Ba2ZnN2(101)/ThO2(111) stack | r2SCAN+rVV10 with HSE06 band edges | valence band lineup (Ba2ZnN2 measured from ThO2): 4.56 eV | conduction band lineup (Ba2ZnN2 measured from ThO2): -0.29 eV
BaIr3Zn2 (space group P6/mmm, No. 191) | r²SCAN | principal component of the electric field gradient at the barium site: 0.83 ×10²¹ V/m² | asymmetry parameter of the electric field gradient at Ba: 0.00 | magnitude of the Ba quadrupole coupling constant: 4.74 MHz | highest-frequency Ba NQR line: 2.37 MHz | principal component of the electric field gradient at the zinc site: -9.59 ×10²¹ V/m² | asymmetry parameter of the electric field gradient at Zn: 0.00
HfTa2Nb (space group Immm, No. 71) | r²SCAN | Bader volume averaged over Hf sites: 16.1 Å3 | Bader volume averaged over Ta sites: 20.4 Å3 | Bader volume averaged over Nb sites: 18.8 Å3
YScPt2 (space group Fm-3m, No. 225), hafnium dopant on a scandium site, sublattice concentration 1/8 | PBEsol | energy of substitution: 0.51 eV